Na3PO2S2 (Fmm2) was studied in r2SCAN+rVV10, where its conventional cell volume (Z = 4) equals 566.7 Å³.
BeNaP (No. 187) was studied in SCAN, where its unit cell volume equals 51.87 Å³, its number of formula units Z equals 1 and its volume per atom equals 17.29 Å³.
BPd<sub>4</sub> (No. 15) was studied in DFT (r2SCAN), where its volume of the unit cell (Z = 4) equals 272.0 Å³.
Within r2SCAN+U, CoHg<sub>2</sub>KO<sub>4</sub> (No. 23) is found to have a unit cell volume (16 atoms) of 259.4 Å³ and a volume per atom of 16.21 Å³.
Y4Hf2As5P (Cm) was studied in DFT-PBEsol, where its unit-cell volume (24 atoms) equals 520.1 Å³ and its volume per atom equals 21.67 Å³.
bcc Fe (Im-3m) was studied in DFT (r2SCAN), where its conventional cell volume (2 atoms) equals 23.45 Å³.
zinc(II) sulfide (No. 156) was studied in Stillinger-Weber (force field), where its cell volume V equals 948.0 Å³ and its number of formula units Z equals 24.
Within rSCAN, rock-salt lithium hydride is found to have a cell volume (8 atoms) of 64.19 Å³.
Within r2SCAN+rVV10, Ca<sub>3</sub>Zn (No. 62) is found to have a volume of the unit cell (16 atoms) of 543.1 Å³.
Cr<sub>4</sub>In<sub>9</sub>Tb<sub>11</sub> (No. 65) was studied in DFT-PBE, where its volume of the unit cell (Z = 2) equals 1209 Å³ and its volume per atom equals 25.19 Å³.
Within r2SCAN+rVV10, Cu2HgAl2Te5 (C2221) is found to have a cell volume (Z = 4) of 1139 Å³.
zinc-blende SiGe (F-43m) was studied in LAK, where its volume of the conventional unit cell equals 177.2 Å³ and its number of formula units Z equals 4.
Within DFT (r2SCAN), AsB<sub>2</sub>Bi<sub>3</sub>Ga<sub>2</sub> (No. 5) is found to have a unit cell volume (16 atoms) of 376.9 Å³.
OSeV (No. 10) was studied in r2SCAN+rVV10, where its unit-cell volume equals 1133 Å³, its number of atoms in the cell equals 72 and its volume per atom equals 15.74 Å³.
GeO<sub>3</sub>Zn<sub>2</sub> (No. 14) was studied in DFT (r2SCAN), where its unit cell volume (24 atoms) equals 320.4 Å³.
Within DFT (r2SCAN), CoGe<sub>2</sub>Pd<sub>3</sub>Si<sub>2</sub> (No. 6) is found to have a volume of the unit cell (Z = 1) of 116.6 Å³ and a volume per atom of 14.58 Å³.
Al<sub>2</sub>Pt<sub>3</sub>Sr (No. 191) was studied in DFT-PBEsol, where its unit-cell volume (Z = 1) equals 107.8 Å³.
Within PBE+U, TbV7O12 (C2/m) is found to have a cell volume V (40 atoms) of 436.8 Å³.
AgO<sub>2</sub>Rh (No. 194) was studied in r2SCAN+rVV10, where its volume of the unit cell (Z = 2) equals 100.7 Å³.
KCu7In8S16 (I-4) was studied in r2SCANh, where its conventional cell volume equals 1419 Å³, its number of formula units Z equals 2 and its volume per atom equals 22.17 Å³.
GeSi<sub>4</sub>Sn (No. 156) was studied in LAK, where its cell volume V (Z = 1) equals 140.8 Å³.
SiN2 (P-6m2) was studied in DFT (r2SCAN), where its cell volume equals 23.46 Å³, its number of atoms in the cell equals 3 and its volume per atom equals 7.820 Å³.
Within DFT (r2SCAN), Ca<sub>2</sub>Pd<sub>3</sub>Sb<sub>4</sub> (No. 139) is found to have a unit cell volume of 846.0 Å³ and a number of atoms in the cell of 36.
Within rVV10, 1T-palladium diselenide is found to have a conventional cell volume (3 atoms) of 63.16 Å³.